DFT results

Formula	Space group	Case	Method	Result
C₅N₄	No. 161	applied [11̄00]–[112̄0] shear of +6.75%	HSE06+BSE	binding energy of the lowest direct exciton 3.234 eV; energy of the lowest bright exciton 5.403 eV; refractive index at 589 nm with excitons 1.666
C₂H₆Hg	No. 14	-	HSE06+BSE	binding energy of the lowest direct exciton 1.398 eV; energy of the lowest bright exciton 4.499 eV; refractive index at 589 nm with excitons 1.915
O₃SnSr	No. 148	-	G0W0+BSE	binding energy of the lowest direct exciton 0.662 eV; refractive index at 589 nm with excitons 1.896